Simulation summary

[r²SCAN] Ca2CuIrO6 (space group P-1): ΔE_hull = 56 meV per atom, E_coh = 5.02 eV per atom, density = 6.17 g/cm3, energy of formation including the spin-orbit interaction = -1.808 eV per atom
[r²SCAN] VWIrPt (space group Pmmm, No. 47): 3d-projected electron count per V site in the occupied bands = 3.9, centroid of the occupied V 3d PDOS (E_F = 0) = -2.05 eV, 5d-projected electron count per W site in the occupied bands = 4.9, centroid of the occupied W 5d PDOS (E_F = 0) = -3.15 eV, 5d-projected electron count per Ir site in the occupied bands = 7.9, centroid of the occupied Ir 5d PDOS (E_F = 0) = -3.67 eV
[r²SCAN] Lu4CoB13 (space group P4/mnc, No. 128): EFG V_zz (Lu) = -13.4 ×10²¹ V/m², η_Q(Lu) = 0.33, Lu quadrupolar coupling constant C_Q (absolute value) = 1127 MHz, highest zero-field quadrupole resonance frequency of the Lu nuclei = 239 MHz, EFG V_zz (Co) = 8.51 ×10²¹ V/m², η_Q(Co) = 0.00
[r²SCAN] Y7Zn (space group P4/mmm): shear modulus = 27.8 GPa, Young's modulus of elasticity = 68.4 GPa, Poisson ratio = 0.23, density = 4.64 g/cm3, inverse volume compressibility = 42.6 GPa, universal anisotropy factor A_U = 0.82
[r2SCAN with spin–orbit coupling] MgVF5 (space group P2_1/c, No. 14): μ_orb of V (spins ∥ b) = -0.039 μ_B
[r²SCAN] CaMo2B6 (space group Immm, No. 71): ε_1 at 633 nm = -1.5, optical dielectric constant (imaginary part, 633 nm) = 15
[r2SCAN+U] K3NpO2F5 (space group I4_1/amd, No. 141): mean atoms-in-molecules (AIM) charge on K = 0.90 e, mean atoms-in-molecules (AIM) charge on Np = 3.04 e, mean atoms-in-molecules (AIM) charge on O = -0.93 e, mean atoms-in-molecules (AIM) charge on F = -0.78 e
[r2SCAN with HSE06 band edges] dolomite-type barium titanium borate (space group R-3, No. 148), titanium interstitial, under the most favorable growth conditions for the defect (remark: further charges may be stable; The perfect crystal gains by a distortion that a defect or a carrier set off in another calculation, so it is probably unstable at 0 K, and these numbers are for the undistorted form): E_f(q = +4, E_F = E_VBM) = -9.46 eV, E_f(q = +3, E_F = E_VBM) = -6.94 eV
[LDA] Ti8ZnC4 (space group I4/m) (remark: doubtful: it includes the strain energy of another functional's geometry): E_form = -0.69 eV per atom
[r²SCAN] CsV2OS2 (space group P4/mmm, No. 123), (101) face, terminated by half a plane of VO, with S beneath: site-projected magnetic moment of the outermost V atoms = 1.69 μ_B
[r²SCAN] Sc3Co8Sn (space group P3m1, No. 156): 3d-projected electron count per Sc site in the occupied bands = 2.0, centroid of the occupied Sc 3d PDOS (E_F = 0) = -2.32 eV, 3d-projected electron count per Co site in the occupied bands = 7.8, centroid of the occupied Co 3d PDOS (E_F = 0) = -2.68 eV, 5s-projected electron count per Sn site in the occupied bands = 1.4, centroid of the occupied Sn 5s PDOS (E_F = 0) = -8.60 eV
[r2SCAN with spin–orbit coupling] BaP2O6 (space group P212121), holes (remark: The holes are so heavy that they may hop rather than move in bands, which the calculation assumes): thermoelectric power at 900 K and a carrier density of 1e+18 cm⁻³ = 814 μV/K, thermoelectric power at 900 K and a carrier density of 1e+19 cm⁻³ = 615 μV/K, thermoelectric power at 900 K and a carrier density of 1e+20 cm⁻³ = 416 μV/K, thermoelectric power at 900 K and a carrier density of 1e+21 cm⁻³ = 215 μV/K
[r2SCAN with HSE06 band edges] Cd4OS3 (space group Pmn2_1, No. 31), substitutional vanadium impurity at the cadmium site, 2a site (0, 0.82, 0.45), most favorable growth conditions for the defect (remark: further charges may be stable): defect formation enthalpy with the Fermi energy at midgap = 1.39 eV
[r²SCAN] SrNi2Pt3 (space group P6/mmm, No. 191): calculated band gap = 0.00 eV
[r2SCAN+U shifted to the HSE06 gap] CsV(SO4)2 (space group P-3, No. 147): long-wavelength limit of the optical refractive index n_∞ = 1.64, high-frequency dielectric constant = 2.69, real part of the complex refractive index at 589 nm = 1.66, long-wavelength birefringence = 0.008, optical birefringence at 589 nm = 0.011, ν_d = 40
[r²SCAN] Co2Ni7 (space group P-31m): EFG V_zz (Co) = 3.02 ×10²¹ V/m², η_Q(Co) = 0.00, Co quadrupolar coupling constant C_Q (absolute value) = 30.7 MHz, highest zero-field quadrupole resonance frequency of the Co nuclei = 6.58 MHz